DFT results

Within r²SCAN+U, CrMnO12V4 (space group P1) is found to have a n(O 2p) per atom summed over filled states of 4.8 and a band center ε_2p − E_VBM of occupied O states of -4.80 eV.
Within DFT (r2SCAN), KHfON (space group Pca21) is found to have a n(N 2p) per atom summed over filled states of 4.2 and a band center ε_2p − E_VBM of occupied N states of -1.70 eV.
C11H16N4O (space group P-1) was studied in r²SCAN+rVV10, where its n(C 2p) per atom summed over filled states equals 2.8, its band center ε_2p − E_VBM of occupied C states equals -5.14 eV, its n(H 1s) per atom summed over filled states equals 0.6, its band center ε_1s − E_VBM of occupied H states equals -5.51 eV, its n(O 2p) per atom summed over filled states equals 4.8 and its band center ε_2p − E_VBM of occupied O states equals -3.82 eV.
Within DFT (r2SCAN), α-zinc diphosphide is found to have a n(Zn 3d) per atom summed over filled states of 10, a band center ε_3d − E_VBM of occupied Zn states of -6.73 eV, a n(P 3p) per atom summed over filled states of 3.8 and a band center ε_3p − E_VBM of occupied P states of -3.49 eV.
Within r²SCAN+rVV10, C18H18N2O (space group P-1) is found to have a n(C 2p) per atom summed over filled states of 2.8, a band center ε_2p − E_VBM of occupied C states of -5.46 eV, a n(H 1s) per atom summed over filled states of 0.7, a band center ε_1s − E_VBM of occupied H states of -6.01 eV, a n(O 2p) per atom summed over filled states of 4.1 and a band center ε_2p − E_VBM of occupied O states of -5.25 eV.
LaPd4Sc2Zn (space group R-3m) was studied in DFT (r2SCAN), where its n(Pd 4d) per atom summed over filled states equals 9.3, its Pd 4d-band center vs. EF (occupied states) equals -3.54 eV, its n(Zn 3d) per atom summed over filled states equals 10 and its Zn 3d-band center vs. EF (occupied states) equals -7.43 eV.
C19H12F6O (space group Pc) was studied in r²SCAN+rVV10, where its n(C 2p) per atom summed over filled states equals 2.7, its band center ε_2p − E_VBM of occupied C states equals -5.09 eV, its n(H 1s) per atom summed over filled states equals 0.7, its band center ε_1s − E_VBM of occupied H states equals -5.80 eV, its n(O 2p) per atom summed over filled states equals 4.6 and its band center ε_2p − E_VBM of occupied O states equals -2.79 eV.
Within DFT (r2SCAN), Pd7Y (space group Fm-3m) is found to have a n(Y 4d) per atom summed over filled states of 2.0, an Y 4d-band center vs. EF (occupied states) of -3.20 eV, a n(Pd 4d) per atom summed over filled states of 9.3 and a Pd 4d-band center vs. EF (occupied states) of -2.48 eV.
Within r²SCAN+rVV10, cobalt(II) perchlorate (space group R-3) is found to have a n(Co 3d) per atom summed over filled states of 7.2, a band center ε_3d − E_VBM of occupied Co states of -1.89 eV, a n(Cl 3p) per atom summed over filled states of 1.4, a band center ε_3p − E_VBM of occupied Cl states of -8.92 eV, a n(O 2p) per atom summed over filled states of 4.6 and a band center ε_2p − E_VBM of occupied O states of -4.33 eV.
AgFe2La5 (space group I4/mcm) was studied in DFT (r2SCAN), where its n(La 5d) per atom summed over filled states equals 2.4, its La 5d-band center vs. EF (occupied states) equals -1.34 eV, its n(La 4f) per atom summed over filled states equals 0.1, its La 4f-band center vs. EF (occupied states) equals -0.98 eV, its n(Fe 3d) per atom summed over filled states equals 6.7 and its Fe 3d-band center vs. EF (occupied states) equals -2.35 eV.
AlCuRhSc (space group F-43m) was studied in DFT (r2SCAN), where its n(Sc 3d) per atom summed over filled states equals 1.9, its Sc 3d-band center vs. EF (occupied states) equals -2.59 eV, its n(Rh 4d) per atom summed over filled states equals 8.5, its Rh 4d-band center vs. EF (occupied states) equals -2.77 eV, its n(Cu 3d) per atom summed over filled states equals 9.7 and its Cu 3d-band center vs. EF (occupied states) equals -3.55 eV.
Within DFT (r2SCAN), IrMn5V6 (space group Immm) is found to have a n(V 3d) per atom summed over filled states of 3.9, a V 3d-band center vs. EF (occupied states) of -2.10 eV, a n(Mn 3d) per atom summed over filled states of 5.8, a Mn 3d-band center vs. EF (occupied states) of -2.63 eV, a n(Ir 5d) per atom summed over filled states of 7.9 and an Ir 5d-band center vs. EF (occupied states) of -4.22 eV.
Within DFT (r2SCAN), Au4Zn5 (space group C2/m) is found to have a n(Au 5d) per atom summed over filled states of 9.8, an Au 5d-band center vs. EF (occupied states) of -5.25 eV, a n(Zn 3d) per atom summed over filled states of 10 and a Zn 3d-band center vs. EF (occupied states) of -7.94 eV.
AgF6FrGe (space group P312) was studied in DFT (r2SCAN), where its n(F 2p) per atom summed over filled states equals 5.6 and its band center ε_2p − E_VBM of occupied F states equals -3.77 eV.
CuPt3Sn4Y2 (space group P-4m2) was studied in DFT (r2SCAN), where its n(Y 4d) per atom summed over filled states equals 2.0, its Y 4d-band center vs. EF (occupied states) equals -2.28 eV, its n(Pt 5d) per atom summed over filled states equals 9.1, its Pt 5d-band center vs. EF (occupied states) equals -3.77 eV, its n(Cu 3d) per atom summed over filled states equals 9.7 and its Cu 3d-band center vs. EF (occupied states) equals -3.13 eV.
Within r²SCAN+rVV10, C10H22PPt (space group P-1) is found to have a n(H 1s) per atom summed over filled states of 0.7 and a band center ε_1s − E_VBM of occupied H states of -5.02 eV.
Mn2O9Ra3Ru (space group R3m) was studied in r²SCAN+U, where its n(Mn 3d) per atom summed over filled states equals 4.8, its band center ε_3d − E_VBM of occupied Mn states equals -5.20 eV, its n(Ru 4d) per atom summed over filled states equals 5.9, its band center ε_4d − E_VBM of occupied Ru states equals -4.02 eV, its n(O 2p) per atom summed over filled states equals 5.1 and its band center ε_2p − E_VBM of occupied O states equals -3.89 eV.
Within DFT (r2SCAN), PtRu6V5 (space group Immm) is found to have a n(V 3d) per atom summed over filled states of 3.8, a V 3d-band center vs. EF (occupied states) of -2.67 eV, a n(Ru 4d) per atom summed over filled states of 7.3, a Ru 4d-band center vs. EF (occupied states) of -3.21 eV, a n(Pt 5d) per atom summed over filled states of 8.8 and a Pt 5d-band center vs. EF (occupied states) of -4.31 eV.
Within DFT (r2SCAN), NiPd2Sb6 (space group P-31m) is found to have a n(Sb 5p) per atom summed over filled states of 3.3 and a Sb 5p-band center vs. EF (occupied states) of -3.22 eV.
Within r²SCAN+rVV10, I2NbS2 (space group C2/m) is found to have a n(Nb 4d) per atom summed over filled states of 4.1, a n(S 3p) per atom summed over filled states of 4.1, a n(I 5p) per atom summed over filled states of 5.2 and a band center ε_5p − E_VBM of occupied I states of -2.22 eV.
Within DFT (r2SCAN), K2MgMo2O8·2H2O (space group P-1) is found to have a n(K 3p) per atom summed over filled states of 6.0, a band center ε_3p − E_VBM of occupied K states of -10.47 eV, a n(Mo 4d) per atom summed over filled states of 3.5, a band center ε_4d − E_VBM of occupied Mo states of -3.12 eV, a n(O 2p) per atom summed over filled states of 4.9 and a band center ε_2p − E_VBM of occupied O states of -1.71 eV.
Within DFT (r2SCAN), F11Sc2Zr (space group Ibam) is found to have a n(Sc 3d) per atom summed over filled states of 1.0, a band center ε_3d − E_VBM of occupied Sc states of -2.73 eV, a n(Zr 4d) per atom summed over filled states of 1.4, a band center ε_4d − E_VBM of occupied Zr states of -3.14 eV, a n(F 2p) per atom summed over filled states of 5.5 and a band center ε_2p − E_VBM of occupied F states of -1.87 eV.
Within r²SCAN+U, α-Na3O4U is found to have a n(U 6d) per atom summed over filled states of 1.7, a band center ε_6d − E_VBM of occupied U states of -3.84 eV, a n(U 5f) per atom summed over filled states of 2.6, a band center ε_5f − E_VBM of occupied U states of -1.54 eV, a n(O 2p) per atom summed over filled states of 4.9 and a band center ε_2p − E_VBM of occupied O states of -2.78 eV.
Within r²SCAN+U, Ag2ZnMnO4 (space group P2/m) is found to have a n(Ag 4d) per atom summed over filled states of 9.7, a band center ε_4d − E_VBM of occupied Ag states of -3.66 eV, a n(Zn 3d) per atom summed over filled states of 9.9, a band center ε_3d − E_VBM of occupied Zn states of -4.84 eV, a n(Mn 3d) per atom summed over filled states of 4.8 and a band center ε_3d − E_VBM of occupied Mn states of -4.82 eV.